{"compound": "tetragonal LiAg2PS4", "space_group": "I-42m, tetragonal", "method": "r2SCAN with HSE06 band edges", "remark": "only lower bounds", "p type limit above valence band [eV]": -0.41, "n type limit below conduction band [eV]": 1.49}
{"compound": "Bi2O2(TeO3)", "space_group": "Aem2", "method": "r2SCAN+rVV10 with HSE06 band edges", "p type limit above valence band [eV]": 1.46, "n type limit below conduction band [eV]": 0.46}
{"compound": "monoclinic Zn4V2O9", "space_group": "P2_1, monoclinic", "method": "r2SCAN with HSE06 band edges", "p type limit above valence band [eV]": 1.49}
{"compound": "triclinic BiNbO4", "method": "r2SCAN with HSE06 band edges", "p type limit above valence band [eV]": 1.11}
{"compound": "tetragonal Zn3BeTe4", "space_group": "I-42m, tetragonal", "method": "r2SCAN+rVV10 with HSE06 band edges", "p type limit above valence band [eV]": -0.68, "n type limit below conduction band [eV]": 1.02}
{"compound": "rhombohedral In6WO12", "space_group": "R-3, rhombohedral", "method": "r2SCAN with HSE06 band edges", "p type limit above valence band [eV]": 2.08, "n type limit below conduction band [eV]": 0.02}
{"compound": "monoclinic BiIn3Te6", "space_group": "P2_1/m, monoclinic", "method": "r2SCAN+rVV10 with HSE06 band edges", "p type limit above valence band [eV]": -0.65}
{"compound": "tetragonal BeZnGe2As4", "space_group": "I-42m, tetragonal", "method": "r2SCAN with HSE06 band edges", "p type limit above valence band [eV]": -0.31, "n type limit below conduction band [eV]": -0.56}
{"compound": "LaGaOS2", "space_group": "Pbcm", "method": "r2SCAN with HSE06 band edges", "remark": "only lower bounds", "p type limit above valence band [eV]": 0.28, "n type limit below conduction band [eV]": 0.82}
{"compound": "La(CN2)F", "space_group": "Cmcm", "method": "r2SCAN with HSE06 band edges", "remark": "only lower bounds", "p type limit above valence band [eV]": 2.11, "n type limit below conduction band [eV]": 0.31}
{"compound": "orthorhombic KF·2H2O", "space_group": "Pmc2_1, orthorhombic", "method": "r2SCAN+rVV10 with HSE06 band edges", "remark": "only lower bounds", "p type limit above valence band [eV]": 2.45}
{"compound": "zinc-blende CdTe", "method": "r2SCAN+rVV10 with HSE06 band edges", "p type limit above valence band [eV]": -0.25, "n type limit below conduction band [eV]": -0.28}
{"compound": "trigonal SrBi2O6", "space_group": "P-31m, trigonal", "method": "r2SCAN with HSE06 band edges", "p type limit above valence band [eV]": 1.86, "n type limit below conduction band [eV]": -1.26}
{"compound": "haidingerite (CaHAsO4·H2O)", "method": "r2SCAN+rVV10 with HSE06 band edges", "remark": "only lower bounds", "p type limit above valence band [eV]": 2.18}
{"compound": "Sr5P8", "space_group": "C2/m", "method": "r2SCAN+rVV10 with HSE06 band edges", "p type limit above valence band [eV]": -0.10, "n type limit below conduction band [eV]": -0.09}